DFT results

compound	symmetry	case	theory	electronic specific-heat coefficient γ [mJ/(mol K²)]
CuSe	R3m, no. 160	-	PBEsol+DMFT	3.244
LaTiPt2Zn	I-4m2, no. 119	-	PBEsol+DMFT	16.840
TiCo2P2 (11-20)	P-3m1, no. 164	thickness t = 5.4 Å	PBEsol+DMFT	24.185
Ir7Co	Fm-3m, no. 225	-	PBEsol+DMFT	35.632